Computed values

CsAlF4 (No. 189), neutral F monovacancy, Wyckoff site 6k, x = 0.16, y = 0.74, z = 0.5, fluorine-rich growth by r²SCAN -> unrelaxed defect formation energy 6.94 eV, ΔM_net 1 Bohr magnetons
ErAsSe (No. 62) by r²SCAN -> N(EF) 0.008 per eV per atom